Simulation summary

rhombohedral SrNi12Si6 in R-3m
functional: DFT (r2SCAN)
ρλ along the worst axis: 19.3 ×10⁻¹⁶ Ω m²

orthorhombic LaPtAg in Cmcm
functional: DFT (r2SCAN)
ρλ along the worst axis: 24.1 ×10⁻¹⁶ Ω m²

orthorhombic La5CoGa2 in Pbam
functional: DFT (r2SCAN)
ρλ along the worst axis: 40.1 ×10⁻¹⁶ Ω m²

monoclinic YAgGe2 in P21/m
functional: DFT (r2SCAN)
ρλ along the worst axis: 42.1 ×10⁻¹⁶ Ω m²

monoclinic Ni3Pd4Cu2 in C2/m
functional: DFT (r2SCAN)
ρλ along the worst axis: 14.4 ×10⁻¹⁶ Ω m²
spin polarisation of the current: 53 %

monoclinic Sc3MgN in C2/m
functional: DFT (r2SCAN)
ρλ along the worst axis: 71.5 ×10⁻¹⁶ Ω m²
spin polarisation of the current: -2 %

Au4Zn3Ga in I4/mmm
functional: DFT (r2SCAN)
ρλ along the worst axis: 12.8 ×10⁻¹⁶ Ω m²

rhombohedral CaAg4Zn2Al in R-3m
functional: DFT (r2SCAN)
ρλ along the worst axis: 15.1 ×10⁻¹⁶ Ω m²

hexagonal SrRh6Sb3As in P-6m2
functional: DFT (r2SCAN)
ρλ along the worst axis: 19.2 ×10⁻¹⁶ Ω m²

hexagonal EuNi2Cu3 in P6/mmm
functional: DFT (r2SCAN)
ρλ along the worst axis: 14.1 ×10⁻¹⁶ Ω m²
spin polarisation of the current: -31 %

rhombohedral ZrTa3Fe8 in R3m
functional: DFT (r2SCAN)
ρλ along the worst axis: 17.5 ×10⁻¹⁶ Ω m²
spin polarisation of the current: -10 %

HfZrZn2 in P4/mmm
functional: DFT (r2SCAN)
ρλ along the worst axis: 50.7 ×10⁻¹⁶ Ω m²

Ca2AgGa3 in Fmmm
functional: DFT (r2SCAN)
ρλ along the worst axis: 23.2 ×10⁻¹⁶ Ω m²

monoclinic Ca3Rh2Si4 in C2/m
functional: DFT (r2SCAN)
ρλ along the worst axis: 55.9 ×10⁻¹⁶ Ω m²

tetragonal dibismuth tetroxide in I4/m
functional: DFT (r2SCAN)
ρλ along the worst axis: 69.4 ×10⁻¹⁶ Ω m²

monoclinic Y3ZnIn3 in C2/m
functional: DFT (r2SCAN)
ρλ along the worst axis: 38.0 ×10⁻¹⁶ Ω m²
spin polarisation of the current: 22 %

orthorhombic BaAg2In2 in Pnma
functional: DFT (r2SCAN)
ρλ along the worst axis: 32.5 ×10⁻¹⁶ Ω m²

LaInGe2 in P42mc
functional: DFT (r2SCAN)
ρλ along the worst axis: 108 ×10⁻¹⁶ Ω m²

orthorhombic TiMn6Al5 in Immm
functional: DFT (r2SCAN)
ρλ along the worst axis: 23.3 ×10⁻¹⁶ Ω m²
spin polarisation of the current: 78 %

orthorhombic BaSrPdPt in Amm2
functional: DFT (r2SCAN)
ρλ along the worst axis: 496 ×10⁻¹⁶ Ω m²

tetragonal titanium monosulphide in I41md
functional: DFT (r2SCAN)
ρλ along the worst axis: 649 ×10⁻¹⁶ Ω m²

PdAuAl2 in P4/mmm
functional: DFT (r2SCAN)
ρλ along the worst axis: 11.7 ×10⁻¹⁶ Ω m²

CeU2O6 in Immm
functional: r2SCAN+U
ρλ along the worst axis: 226 ×10⁻¹⁶ Ω m²
spin polarisation of the current: 100 %

orthorhombic LiIrPt2 in Cmmm
functional: DFT (r2SCAN)
ρλ along the worst axis: 8.99 ×10⁻¹⁶ Ω m²

Mg2VRh3 in P4/mmm
functional: DFT (r2SCAN)
ρλ along the worst axis: 33.5 ×10⁻¹⁶ Ω m²

YPd2Si2 in I4/mmm
functional: DFT (r2SCAN)
ρλ along the worst axis: 14.7 ×10⁻¹⁶ Ω m²

monoclinic BaRhPtBi2 in P21/m
functional: r2SCAN+rVV10
ρλ along the worst axis: 104 ×10⁻¹⁶ Ω m²

V3Mn2Al3 in Immm
functional: DFT (r2SCAN)
ρλ along the worst axis: 42.1 ×10⁻¹⁶ Ω m²
spin polarisation of the current: 19 %

Ba2InBi3 in Pnma
functional: r2SCAN+rVV10
ρλ along the worst axis: 137 ×10⁻¹⁶ Ω m²

monoclinic YMg3Ir in P21/m
functional: DFT (r2SCAN)
ρλ along the worst axis: 20.5 ×10⁻¹⁶ Ω m²

hexagonal LaInAl in P-6m2
functional: DFT (r2SCAN)
ρλ along the worst axis: 26.2 ×10⁻¹⁶ Ω m²

orthorhombic YHf2ZrN4 in Imma
functional: DFT (r2SCAN)
ρλ along the worst axis: 12.5 ×10⁻¹⁶ Ω m²